Computed values

With DFT (r2SCAN), we obtain for KGd(CO3)2 in C2/c a ρ of 3.94 g cm⁻³, a formation energy with respect to competing phases of -37 meV atom⁻¹ and an E_coh per atom of 6.01 eV atom⁻¹. Calculations on amorphous Si69Al16Ti15 oxide with r2SCAN+rVV10 (remark: a learned potential made the glass) yield a mass density of 2.42 g cm⁻³. With r2SCAN+rVV10, we obtain for ZrVS3Se in No. 156 a ρ of 4.156 g cm⁻³, an average nearest-neighbor distance ⟨d_NN⟩ of 2.491 Å, a unit-cell parameter a of 3.533 Å, a unit-cell edge length c of 11.73 Å and a mean V-site bond distance (CN = 6) of 2.475 Å. Calculations on a-In2O3-SiO2 (26.1 mol% SiO2, balance In2O3) with r2SCAN+rVV10 (remark: a learned potential made the glass) yield a mass density of 6.212 g cm⁻³, an elastic modulus of 105.006 GPa, a mean cation coordination number of 5.421, a mean bond distance of 2.102 Å and a ΔE_f of -1.986 eV atom⁻¹. Calculations on Cu8PdPt in No. 83 with DFT (r2SCAN) yield a ρ of 10.96 g cm⁻³, an average nearest-neighbor distance ⟨d_NN⟩ of 2.532 Å, a unit-cell parameter a of 5.761 Å, a unit-cell edge length c of 3.696 Å and a mean Cu-site bond distance (CN = 12) of 2.586 Å. Calculations on (BF3)(PF3) in P21/c with r2SCAN+rVV10 yield a ρ of 2.32 g cm⁻³, a formation energy with respect to competing phases of 25 meV atom⁻¹ and an E_coh per atom of 4.65 eV atom⁻¹. With DFT (r2SCAN), we obtain for Mg6ZrO8 in No. 225 a ρ of 3.864 g cm⁻³, an average nearest-neighbor distance ⟨d_NN⟩ of 2.104 Å, a unit-cell parameter a of 8.561 Å and an O-site bond distance averaged over the first neighbor shell of 2.130 Å. Calculations on Sc4O4I3Br in Cm with r2SCAN+D3(BJ) yield a ρ of 4.504 g cm⁻³, an average nearest-neighbor distance ⟨d_NN⟩ of 2.385 Å, a unit-cell parameter a of 18.97 Å, a cell length b of 3.836 Å, a unit-cell edge length c of 7.143 Å and a β angle of the conventional unit cell of 92.30 deg.